[SevenNet-0+D3(BJ) (machine-learned potential)] monoclinic MgSiO3 (C2/m): unit cell volume = 200.4 Å³, number of atoms in the cell = 20
[LDA] monoclinic ordered W0.5Mo0.5Se2 (Pm): unit cell volume = 242.7 Å³, number of atoms in the cell = 12
[HSE06+D3] trigonal GaGeTe (P-3m1): unit cell volume (Z = 2) = 169.6 Å³
[r²SCAN] MnGa2O4 (Fd-3m) (remark: not the ground state): unit cell volume = 605.4 Å³, number of atoms in the cell = 56, volume per atom = 10.81 Å³